Calculated properties

compound & space group & theory & Reuss bulk modulus at 300 K by r2SCAN [GPa] \\
\hline
MgCdSi$_2$As$_4$ & I-4 & r2SCAN, Reuss's bound at 300 K & 65.0 \\